DFT (r2SCAN) gives CdHLaSn (space group P4/nmm) a mean Bader charge on lanthanum atoms of 1.57 e, a mean Bader charge on cadmium atoms of -0.04 e, a mean Bader charge on tin atoms of -0.86 e and a mean Bader charge on hydrogen atoms of -0.67 e.
DFT (r2SCAN) gives CuNiSc2 (space group Fm-3m) a mean Bader charge on scandium atoms of 1.49 e, a mean Bader charge on nickel atoms of -1.62 e and a mean Bader charge on copper atoms of -1.36 e.
DFT (r2SCAN) gives AlScTi (space group P6_3/mmc) a mean Bader charge on scandium atoms of 1.25 e, a mean Bader charge on titanium atoms of 0.44 e and a mean Bader charge on aluminum atoms of -1.70 e.
DFT (r2SCAN) predicts that YAu2Zn6 (space group P4/mmm) has a mean Bader charge on yttrium atoms of 1.86 e, a mean Bader charge on gold atoms of -1.21 e and a mean Bader charge on zinc atoms of 0.09 e.
DFT (r2SCAN) predicts that InPd2Sr6 (space group Immm) has a mean Bader charge on strontium atoms of 1.09 e, a mean Bader charge on palladium atoms of -1.91 e and a mean Bader charge on indium atoms of -2.26 e.
DFT (r2SCAN) gives AgSi2Sr2 (space group C2/m) a mean Bader charge on strontium atoms of 1.36 e, a mean Bader charge on silver atoms of -0.66 e and a mean Bader charge on silicon atoms of -1.03 e.
DFT (r2SCAN) predicts that Al5CrRh (space group P4/mmm) has a mean Bader charge on chromium atoms of 0.16 e, a mean Bader charge on rhodium atoms of -4.14 e and a mean Bader charge on aluminum atoms of 0.80 e.
DFT (r2SCAN) predicts that Ca2Pt3Si (space group P6_3/mmc) has a mean Bader charge on calcium atoms of 1.37 e, a mean Bader charge on platinum atoms of -1.07 e and a mean Bader charge on silicon atoms of 0.47 e.
DFT (r2SCAN) predicts that IrLaY (space group C2/m) has a mean Bader charge on lanthanum atoms of 1.11 e, a mean Bader charge on yttrium atoms of 1.45 e and a mean Bader charge on iridium atoms of -2.56 e.
r2SCAN+rVV10 gives BiEu2Na3Sb2Sr (space group Amm2) a mean Bader charge on sodium atoms of 0.77 e, a mean Bader charge on strontium atoms of 1.37 e, a mean Bader charge on europium atoms of 1.26 e, a mean Bader charge on bismuth atoms of -2.08 e and a mean Bader charge on antimony atoms of -2.05 e.
r2SCAN+rVV10 gives BiNaPb (space group Cmc2_1) a mean Bader charge on sodium atoms of 0.81 e, a mean Bader charge on lead atoms of -0.11 e and a mean Bader charge on bismuth atoms of -0.70 e.
DFT (r2SCAN) gives As4BaNi2 (space group Immm) a mean Bader charge on barium atoms of 1.42 e, a mean Bader charge on nickel atoms of -0.05 e and a mean Bader charge on arsenic atoms of -0.33 e.
r2SCAN+rVV10 gives TaTe3 (space group P2_1/m) a mean Bader charge on tantalum atoms of 1.37 e and a mean Bader charge on tellurium atoms of -0.46 e.
DFT (r2SCAN) predicts that PbS4Sc2 (space group Pnma) has a mean Bader charge on lead atoms of 1.16 e, a mean Bader charge on scandium atoms of 1.89 e and a mean Bader charge on sulfur atoms of -1.23 e.
DFT (r2SCAN) predicts that Mg3Rh4Ta (space group R-3m) has a mean Bader charge on magnesium atoms of 1.59 e, a mean Bader charge on tantalum atoms of 1.41 e and a mean Bader charge on rhodium atoms of -1.54 e.
DFT (r2SCAN) predicts that Mo2Pd6Pt (space group C2/m) has a mean Bader charge on molybdenum atoms of 0.99 e, a mean Bader charge on palladium atoms of -0.23 e and a mean Bader charge on platinum atoms of -0.60 e.
DFT (r2SCAN) predicts that GaNb2Pt9 (space group P4/mmm) has a mean Bader charge on niobium atoms of 1.72 e, a mean Bader charge on platinum atoms of -0.48 e and a mean Bader charge on gallium atoms of 0.90 e.
DFT (r2SCAN) gives Ca5Pd2Sb (space group I4/mcm) a mean Bader charge on calcium atoms of 1.29 e, a mean Bader charge on palladium atoms of -2.06 e and a mean Bader charge on antimony atoms of -2.31 e.
DFT (r2SCAN) gives GaOF (space group Fddd) a mean Bader charge on gallium atoms of 2.08 e, a mean Bader charge on oxygen atoms of -1.29 e and a mean Bader charge on fluorine atoms of -0.79 e.
DFT (r2SCAN) predicts that AuInMgPt (space group F-43m) has a mean Bader charge on magnesium atoms of 1.64 e, a mean Bader charge on platinum atoms of -1.39 e, a mean Bader charge on gold atoms of -1.01 e and a mean Bader charge on indium atoms of 0.76 e.
DFT (r2SCAN) gives BaO8TeTi2 (space group C2/m) a mean Bader charge on barium atoms of 1.70 e, a mean Bader charge on titanium atoms of 2.23 e, a mean Bader charge on tellurium atoms of 3.55 e and a mean Bader charge on oxygen atoms of -1.21 e.
DFT (r2SCAN) gives BiLiMg2Na2O6 (space group C2/m) a mean Bader charge on sodium atoms of 0.86 e, a mean Bader charge on lithium atoms of 0.91 e, a mean Bader charge on bismuth atoms of 2.51 e, a mean Bader charge on magnesium atoms of 1.75 e and a mean Bader charge on oxygen atoms of -1.44 e.
DFT (r2SCAN) predicts that Ga2MnRu3 (space group Cmmm) has a mean Bader charge on manganese atoms of 0.76 e, a mean Bader charge on ruthenium atoms of -0.58 e and a mean Bader charge on gallium atoms of 0.49 e.
r2SCAN+U+rVV10 predicts that CsI3Ni (space group P6_3/mmc) has a mean Bader charge on cesium atoms of 0.84 e, a mean Bader charge on nickel atoms of 0.81 e and a mean Bader charge on iodine atoms of -0.55 e.
DFT (r2SCAN) gives Cu2SnSr2 (space group C2/c) a mean Bader charge on strontium atoms of 1.30 e, a mean Bader charge on copper atoms of -0.68 e and a mean Bader charge on tin atoms of -1.23 e.
r2SCAN+rVV10 gives RbTl2Sn2Cl7 (space group Imm2) a mean Bader charge on rubidium atoms of 0.90 e, a mean Bader charge on thallium atoms of 0.72 e, a mean Bader charge on tin atoms of 1.30 e and a mean Bader charge on chlorine atoms of -0.71 e.
DFT (r2SCAN) predicts that YRh6Ga5 (space group Cmmm) has a mean Bader charge on yttrium atoms of 1.60 e, a mean Bader charge on rhodium atoms of -0.72 e and a mean Bader charge on gallium atoms of 0.55 e.
r2SCAN+rVV10 gives Pd3Sb2Sr2 (space group P2_1/c) a mean Bader charge on strontium atoms of 1.40 e, a mean Bader charge on palladium atoms of -0.69 e and a mean Bader charge on antimony atoms of -0.37 e.
r2SCAN+rVV10 gives CaSe6Sr5 (space group C2/m) a mean Bader charge on strontium atoms of 1.50 e, a mean Bader charge on calcium atoms of 1.52 e and a mean Bader charge on selenium atoms of -1.50 e.
r2SCAN+rVV10 gives Cs2GdS4Y (space group P-3m1) a mean Bader charge on cesium atoms of 0.78 e, a mean Bader charge on gadolinium atoms of 1.94 e, a mean Bader charge on yttrium atoms of 2.05 e and a mean Bader charge on sulfur atoms of -1.39 e.
DFT (r2SCAN) gives AlCr2Ni9 (space group P4/mmm) a mean Bader charge on chromium atoms of 0.85 e, a mean Bader charge on nickel atoms of -0.42 e and a mean Bader charge on aluminum atoms of 2.04 e.
r2SCAN+rVV10 predicts that Se6TlU2 (space group Immm) has a mean Bader charge on thallium atoms of 0.63 e, a mean Bader charge on uranium atoms of 1.97 e and a mean Bader charge on selenium atoms of -0.76 e.